| formula | symmetry | theory | remark | result |
|---|---|---|---|---|
| As2SeS2 | R-3m | HSE06 + SOC | - | intrinsic thermopower at 600 K -271 μV/K; intrinsic thermopower at 900 K -167 μV/K |
| ScGeSe3 | Cmc21 | r²SCAN + SOC | The undoped crystal's own electrons and holes change the coefficient by 10 μV/K or more up to 10²¹ per cm³ at 300 K, up to 10²¹ at 600 K and up to 10²¹ at 900 K, and the second set's often at heavier doping and lower temperature too. Those values, of which some even have their sign reversed, hang on the overlap, and on giving electrons and holes the same relaxation time. r2SCAN can close a real gap. HSE06 gives these bands no gap | Sc (undoped, 300 K) -1 μV/K; Sc (undoped, 600 K) -2 μV/K; Sc (undoped, 900 K) -4 μV/K |
| SnGeTe2 | Pnma | r²SCAN + SOC | The undoped crystal's own electrons and holes change the coefficient by 10 μV/K or more up to 10¹⁸ per cm³ at 300 K, up to 10¹⁹ at 600 K and up to 10²⁰ at 900 K, and the second set's often at heavier doping and lower temperature too. Those values, of which some even have their sign reversed, hang on the gap, and on giving electrons and holes the same relaxation time. r2SCAN usually makes a gap too narrow. HSE06 gives these bands a gap of 0.47 eV | thermoelectric power of the undoped crystal parallel to the b axis at 300 K -285 μV/K; thermoelectric power of the undoped crystal parallel to the b axis at 600 K -145 μV/K; thermoelectric power of the undoped crystal parallel to the b axis at 900 K -101 μV/K |
| BaAu2GeSeS3 | P1 | r²SCAN + SOC | The undoped crystal's own electrons and holes change the coefficient by 10 μV/K or more up to 10¹⁸ per cm³ at 900 K, and the second set's often at heavier doping and lower temperature too. Those values hang on the gap, and on giving electrons and holes the same relaxation time. r2SCAN usually makes a gap too narrow. HSE06 gives these bands a gap of 1.44 eV | undoped thermopower at 600 K with ∇T along the direction of best electrical conduction 102 μV/K; undoped thermopower at 900 K with ∇T along the direction of best electrical conduction 100 μV/K; undoped Seebeck coefficient along the second-best conducting direction at 600 K -111 μV/K; undoped Seebeck coefficient along the second-best conducting direction at 900 K -85 μV/K; 600 K undoped thermopower along the axis of third-highest σ -653 μV/K; 900 K undoped thermopower along the axis of third-highest σ -442 μV/K |
| Ba2Ca2BiSbS | I4mm | HSE06 + SOC | - | undoped thermopower at 900 K with ∇T along a -30 μV/K; Sc (undoped, 300 K) -886 μV/K; Sc (undoped, 600 K) -304 μV/K; Sc (undoped, 900 K) -34 μV/K |
| Te | R-3 | r²SCAN + SOC | The undoped crystal's own electrons and holes change the coefficient by 10 μV/K or more up to 10¹⁸ per cm³ at 600 K and up to 10²⁰ at 900 K, and the second set's often at heavier doping and lower temperature too. Those values hang on the gap, and on giving electrons and holes the same relaxation time. r2SCAN usually makes a gap too narrow. HSE06 gives these bands a gap of 0.77 eV | intrinsic thermopower at 300 K -14 μV/K; intrinsic thermopower at 600 K 31 μV/K; intrinsic thermopower at 900 K 39 μV/K |
| 1T-ZrTe2 | P-3m1 | HSE06 + SOC | - | undoped thermopower at 300 K with ∇T along a -18 μV/K; undoped thermopower at 600 K with ∇T along a -33 μV/K; undoped thermopower at 900 K with ∇T along a -42 μV/K; Sc (undoped, 300 K) -5 μV/K; Sc (undoped, 600 K) 0 μV/K; Sc (undoped, 900 K) 11 μV/K |
| Cu2CdGeTeSe3 | Cm | r²SCAN + SOC | The undoped crystal's own electrons and holes change the coefficient by 10 μV/K or more up to 10¹⁸ per cm³ at 300 K, up to 10¹⁹ at 600 K and up to 10²⁰ at 900 K, and the second set's often at heavier doping and lower temperature too. Those values, of which some even have their sign reversed, hang on the gap, and on giving electrons and holes the same relaxation time. r2SCAN usually makes a gap too narrow. HSE06 gives these bands a gap of 0.72 eV | intrinsic thermopower at 300 K -158 μV/K; intrinsic thermopower at 600 K -110 μV/K; intrinsic thermopower at 900 K -93 μV/K |